First-principles data

Within G0W0+BSE, MgF2 [Pbcn] is found to have a binding energy of the lowest direct exciton of 1.697 eV, an energy of the lowest bright exciton of 10.46 eV and a refractive index at 589 nm with excitons of 1.379. Measurements on MgF2 (P42/mnm) find a refractive index of 1.35 (at 4000 nm). BaWO4 [I41/amd] was studied in HSE06+BSE, where its binding energy of the lowest direct exciton equals 2.235 eV, its energy of the lowest bright exciton equals 4.105 eV and its refractive index at 589 nm with excitons equals 1.798. Experimentally, BaWO4 (tetragonal, I41/a) has a refractive index of 1.84 (at 1064 nm). Within HSE06+BSE, PbB2S2OF2 [No. 8] is found to have a binding energy of the lowest direct exciton of 0.521 eV, an energy of the lowest bright exciton of 3.504 eV and a refractive index at 589 nm with excitons of 2.378.